DFT results

Within r2SCAN meta-GGA, Y<sub>6</sub>InAl<sub>5</sub> [Immm] is found to have a mean Bader charge (Y) of 1.35 e, a mean Bader charge (In) of -1.35 e and a mean Bader charge (Al) of -1.35 e.

Fe8Pt [I4/mmm] was studied in DFT (PBEsol), where its resistivity at 300 K equals 9.1 μΩ cm.

Ba<sub>2</sub>GeSi [P2<sub>1</sub>/m] was studied in r2SCAN meta-GGA, where its states at the Fermi level per eV per atom of its element (Ba 5d) equals 0.29, its states at the Fermi level per eV per atom of its element (Ge 4s) equals 0.018, its states at the Fermi level per eV per atom of its element (Ge 4p) equals 0.094 and its states at the Fermi level per eV per atom of its element (Si 3p) equals 0.094.

CaCu<sub>2</sub>In<sub>9</sub> [I4<sub>1</sub>/amd] was studied in r2SCAN meta-GGA, where its quadrupole coupling size (Cu) equals 11.8 MHz and its highest NQR line (Cu) equals 6.56 MHz.

As2TeSe2 [R-3m] was studied in r2SCAN+rVV10, where its hole mass (in the ab plane) equals 0.42 m_e and its hole mass (along c) equals 0.24 m_e.

Within r2SCAN+D3(BJ), YZnSn [P6<sub>3</sub>/mmc] (+1% (0001) biaxial strain) (remark: doubtful) is found to have an energy relative to the unstrained cell of 1.943 meV/atom.

K<sub>2</sub>Sr<sub>3</sub>I<sub>8</sub> [C2/m] was studied in r2SCAN+rVV10 shifted to the HSE06 gap, where its onset of direct absorption at 1 per μm equals 5.21 eV, its calculated onset above band gap equals 0.14 eV, its onset of direct absorption at 10 per μm equals 5.45 eV, its direct absorption at 589 nm equals 0.00 per μm and its efficiency of an ideal solar cell 0.5 μm thick by direct absorption equals 0.0 %.

Within rVV10, C<sub>3</sub>ClN [P2<sub>1</sub>/m] is found to have an energy of formation of 0.51 eV per atom.

Within r2SCAN meta-GGA, NdRhSi<sub>3</sub> [I4mm] is found to have a plasma frequency of 4.29 eV, a rms Fermi velocity of 6.16 ×10⁵ m/s, a resistivity times mean free path of 17.7 ×10⁻¹⁶ Ω m², a lowest plasma frequency of 3.82 eV, a highest plasma frequency of 4.51 eV and a resistivity times mean free path along best axis of 16.6 ×10⁻¹⁶ Ω m².

Within r2SCAN meta-GGA, CoGaGe [Pnma] is found to have a lattice constant a of 7.765 Å, a lattice constant b of 3.991 Å and a lattice constant c of 5.571 Å.

SrHf<sub>7</sub>O<sub>15</sub> [P1] was studied in r2SCAN shifted to the HSE06 gap, where its refractive index at 589 nm (at 40° from b) equals 2.05, its refractive index at 589 nm (at 24° from a) equals 2.07 and its refractive index at 589 nm (at 36° from c) equals 2.10.

A neutral C vacancy in ScFeCo2C [P4/mmm] (30-atom cell, from the pure elements) was studied in DFT-LDA (remark: doubtful: it includes the strain energy of another functional's geometry), where its defect formation energy equals 2.33 eV.